{"formula": "PdPtIn2", "sg": "Fm-3m", "xc": "r2SCAN", "G [GPa]": 31.6, "elastic modulus [GPa]": 88.6, "Poisson's ratio ν": 0.40, "density [g cm⁻³]": 12.6, "K [GPa]": 148, "Ranganathan–Ostoja-Starzewski anisotropy index": 2.6}
{"formula": "SNAS (Sr3Al3NbSi2O14)", "xc": "r2SCAN", "G [GPa]": 56.2, "elastic modulus [GPa]": 143, "Poisson's ratio ν": 0.28, "density [g cm⁻³]": 4.05, "K [GPa]": 106, "Ranganathan–Ostoja-Starzewski anisotropy index": 0.13}